First-principles data

Q: What does DFT-r2SCAN give for HoMg2Cu9 (P63/mmc)?
A: The bandwidth of hyperbolic dispersion is 0.00 eV and the mean imaginary dielectric constant ε₂ due to interband transitions at wavelengths of 800 to 2500 nm is 52.

Task: estimate the r²SCAN+rVV10 result for C22H32Na2O16 (P-1, no. 2).
Answer: band-gap shift per unit pressure -69.4 meV/GPa, calculated hydrostatic deformation potential of the gap (dE_g/dlnV) 1.31 eV, calculated rate of change of the minimum vertical gap with the natural logarithm of volume 0.99 eV and K 18.9 GPa

Q: What does DFT-r2SCAN give for Ti6TaCo5 (Immm)?
A: The formation energy is -0.3 eV atom⁻¹.

Q: What does DFT-r2SCAN give for Mg3S2Se (P-3m1, no. 164)?
A: The net magnetization is 0.0 μ_B/atom.

Task: estimate the DFT-r2SCAN result for strontium palladium zinc arsenide (Sr2Pd4ZnAs3) (P-4m2, no. 115).
Answer: calculated band gap 0.0 eV

Task: estimate the DFT-r2SCAN result for grossite monocalcium dialuminate.
Answer: energy separation between the two highest valence bands 0.00 eV

Q: What does PET-OMAD-S (machine-learned potential) give for platinum cobalt silicide (PtCo3Si4) (R3, no. 146)?
A: The VRH shear modulus G is 82.59 GPa, the Young's modulus (Voigt–Reuss–Hill average) is 220.6 GPa, the elastic constant C11 is 332.5 GPa, the elastic constant C12 is 167.1 GPa, the elastic constant C13 is 161.6 GPa and the elastic constant C33 is 363.5 GPa.

Q: What does r²SCANh+SOC give for ordered In0.125Ga0.5Al0.375P (R3m, no. 160)?
A: The calculated band gap is 1.8 eV.

Task: estimate the r²SCAN shifted to the HSE06 gap+SOC result for sodium thallium gallium telluride (NaTlGa2Te4) (I422, no. 97).
Answer: calculated absorption edge offset above Eg 0.14 eV, direct absorption edge (α = 10 μm⁻¹) 2.08 eV, α at 589 nm (direct transitions only) 11 per μm and limiting efficiency of a 0.5-micrometre-thick solar cell based on the direct absorption spectrum 27.6 %

Q: What does DFT-r2SCAN give for lanthanum magnesium oxide (La2MgO4) (Cmce, no. 64)?
A: The EFG Vzz (La) is -16.2 ×10²¹ V/m², the EFG asymmetry (La) is 0.24, the abs(CQ) for La is 80.8 MHz, the highest-frequency La NQR line is 17.2 MHz, the EFG Vzz (Mg) is 3.28 ×10²¹ V/m² and the EFG asymmetry (Mg) is 0.10.

Task: estimate the HSE06+SOC result for free carriers (electrons) in B6O18ScSr6Y (R-3, no. 148).
Answer: S at carrier concentration 1e+18 cm⁻³ and T = 300 K -483 μV/K, S at carrier concentration 1e+19 cm⁻³ and T = 300 K -292 μV/K, S at carrier concentration 1e+20 cm⁻³ and T = 300 K -154 μV/K and S at carrier concentration 1e+21 cm⁻³ and T = 300 K -90 μV/K

Q: What does r²SCAN+rVV10 give for ScSe4Te (C2/m, no. 12)?
A: The compression modulus is 36 GPa.

Q: What does DFT-r2SCAN give for silver manganese chromium sulfide (Ag2MnCr2S6) (C2/m, no. 12)?
A: The K/G is 2.92, the longitudinal wave velocity is 3.97 km s⁻¹, the transverse speed of sound is 1.92 km s⁻¹, the mean acoustic wave velocity is 2.16 km s⁻¹, the θD is 235 K and the minimum phonon thermal conductivity is 0.58 W m⁻¹ K⁻¹.

Q: What does r²SCAN+rVV10 give for ordered CuBr0.5Cl1.5 (C2/m, no. 12)?
A: The hole effective mass along b is 0.34 m_e.

Q: What does r²SCAN, from the optical spectrum give for tantalum cobalt aluminum carbide (Ta3CoAl2C) (Fd-3m, no. 227)?
A: The plasma frequency of the conduction electrons is 2.31 eV.

Q: What does DFT-r2SCAN give for magnesium aluminum silicide (Mg2AlSi2) (P4/mbm, no. 127)?
A: The real part of the dielectric function at 633 nm is 10 and the imaginary dielectric function ε2(633 nm) is 36.

Task: estimate the DFT-PBEsol result for ilmenite-type lithium metaniobate (R-3, no. 148) (+2% biaxial strain parallel to (11-20)).
Answer: frequency of the lowest Γ-point optical mode (negative values denote imaginary frequencies) 132.0 1/cm

Q: What does r²SCAN+U+rVV10 give for VBr3 (P-1)?
A: The mean onsite force constant of the vanadium atoms is 163 N/m and the mean onsite force constant of the bromine atoms is 84 N/m.

Task: estimate the DFT-r2SCAN result for ZrIr2 (Fd-3m).
Answer: real part of the dielectric function at 633 nm -2.3 and imaginary dielectric function ε2(633 nm) 44

Task: estimate the DFT-r2SCAN result for NiPtCu intermetallic (I4mm, no. 107).
Answer: cell volume per atom 13 Å³ per atom

Task: estimate the a dielectric-dependent hybrid+SOC result for the KTaxSb1−xO3 (x = 0.5)/silver tantalate heterojunction, pseudomorphic on NdScO3(001).
Answer: valence band offset Ev(first layer) − Ev(second layer) -0.966 eV, calculated band gap Eg of the first layer 4.75 eV and calculated band gap Eg of the second layer 3.19 eV

Task: estimate the r²SCAN+SOC result for hole carriers in lanthanum hafnium tantalum oxide (LaHfTaO6) (P-31c, no. 163).
Answer: (S²σ/τ)_max at T = 300 K 17 ×10¹⁰ W/(m K² s), (S²σ/τ)_max at T = 600 K 25 ×10¹⁰ W/(m K² s) and (S²σ/τ)_max at T = 900 K 29 ×10¹⁰ W/(m K² s)

Q: What does DFT-HSE06 give for C13H12O5 (P21, no. 4)?
A: The calculated direct band gap is 4.63 eV and the calculated SOC-corrected band gap is 4.63 eV.

Task: estimate the DFT-r2SCAN result for Pd2PtZn6 intermetallic (C2/c, no. 15).
Answer: Pd 4d partial density of states at the Fermi level per eV per Pd atom 0.13, Pt 5d partial density of states at the Fermi level per eV per Pt atom 0.16 and Zn 3d partial density of states at the Fermi level per eV per Zn atom 0.005